DFT results

Formula	Space group	Functional	B0 [GPa]
Y8Si11	Imm2	PBEsol	96